First-principles data

At the r2SCAN-L level, VMo2TaS8 in P3m1 (remark: another spin order may be lower) shows a magnetic moment of 1.51 μB per formula unit.
According to r2SCAN meta-GGA, olivine LiScGeO4 has a M_tot per f.u. of 0.00 μ_B.
At the r2SCAN meta-GGA level, KNd2NbO6 in P21/c (remark: 4f moments left out) shows a magnetic moment per formula unit of 0.00 μB.
At the r2SCAN meta-GGA level, orthorhombic Cd1 O3 Sr2 in Pnma, #62 shows a magnetic moment of 0.00 μB/formula unit.
According to DFT-LDA, monoclinic Co3 Ni2 Pd1 in P2/m, #10 (remark: another spin order may be lower) has a total spin moment of 6.71 μB per formula unit.
According to r2SCAN meta-GGA, orthorhombic Fe1 Si1 Zr1 in Pnma, #62 has a magnetic moment per formula unit of 2.02 μB.
According to r2SCAN+rVV10, monoclinic Ag1 Cl8 Ta1 in P2/c, #13 has a M_tot of 0.00 μB per formula unit.
At the r2SCAN+rVV10 level, monoclinic Bi1 Sb3 Se6 in P2_1/m, #11 shows a net moment per formula unit of 0.00 μB.